[rev-vdW-DF2] Pt-Sn-Bi compound Pt9Sn2Bi (P4/mmm, no. 123), neutral bismuth-on-platinum antisite defect (Bi(Pt)) (site 4 of 4), supercell of 24 atoms: electronic density of states near the Fermi level (within about 0.4 eV) = 0.544 states/eV per atom
[r²SCAN] Co-Pd-Sn compound CoPdSn4 (R-3m, no. 166): average Bader volume per Co atom = 15.1 Å³, average Bader volume per Pd atom = 20.8 Å³, average Bader volume per Sn atom = 22.4 Å³
[r²SCAN] Ga5AlN6 (Cmmm) (remark: doubtful): direction-averaged hole mass m_h (harmonic mean) = 0.640 m_e
[r²SCAN] IrRuBa3NaO9 (P63mc, no. 186): energy above the ground-state hull = 0.0 meV per atom, crystal binding energy relative to isolated atoms = 5.14 eV atom⁻¹, crystallographic density D_x = 6.67 g/cc, SOC-corrected formation energy = -2.068 eV atom⁻¹
[r²SCAN] cerium cobalt germanide Ce2CoGe (P21/m, no. 11): V/N = 22.2 A^3/atom
[r²SCAN] rhodium gold germanide Rh3AuGe4 (Pm, no. 6): elastic tensor component C11 = 283 GPa, elastic tensor component C12 = 131 GPa, elastic tensor component C13 = 110 GPa, elastic tensor component C22 = 198 GPa, elastic tensor component C23 = 113 GPa, elastic tensor component C33 = 224 GPa
[r2SCAN+rVV10] Gd6Cs2N2Te7 (C2/m, no. 12), at T = 600 K: frequency below which phonons contribute 50% of κ_L in 100 nm grains = 34 cm⁻¹, frequency below which phonons contribute 90% of κ_L in 100 nm grains = 314 cm⁻¹
[r2SCAN+rVV10] Tb5BS4 (I4/m, no. 87): shear modulus μ = 66 GPa, Young's modulus E = 162 GPa
[r2SCAN+rVV10] Pt(100) [Fm-3m]/CrO2(100) [P42/mnm] interface, fit 2: work of separation W_sep = 1.89 J/m^2, minimum atom–atom distance between film and substrate = 1.98 Å, ΔΦ (film relative to the substrate) = -0.681 eV
[HSE06+SOC] In3AsSe3 (Cm): undoped electrical conductivity over relaxation time at 600 K = 0.00098 ×10¹⁸ per Ω m s, undoped electrical conductivity over relaxation time at 900 K = 0.030 ×10¹⁸ per Ω m s
[r²SCAN] Gd0.5Y0.5NbO4 (C2/c, no. 15), configurationally random alloy: average Gd–O nearest-neighbor distance = 2.39 Å, average Y–O nearest-neighbor distance = 2.37 Å
[r2SCAN+rVV10] francium strontium antimonide FrSrSb (P4/nmm, no. 129): electron eff. mass (ab plane) = 0.20 m_e, electron mass parallel to the c-axis = 0.23 m_e
[r2SCAN+rVV10 with HSE06 band edges] ZrMo2(110) [Fd-3m] on a RbHoSe2(10-14) [R-3m] substrate (remark: this method failed a lab check: a barrier's change between two metals on one substrate; 4f levels left out): Schottky barrier Φ_n = 0.51 eV, Schottky barrier Φ_p = 2.05 eV
[r2SCAN with the coupling to phonons] Ti-Nb compound TiNb2 (P-3m1, no. 164), spin-orbit: if heavy: Sommerfeld coefficient γ (r2SCAN, SOC-corrected where applicable) = 24.92 mJ/(mol K²)
[r²SCAN] zirconium palladium antimonide Zr2PdSb3 (P-4m2, no. 115): DOS at E_F = 0.45 per eV per atom
[HSE06] Ni6SiC2F6 (P-31m): computed direct band gap = 0.648 eV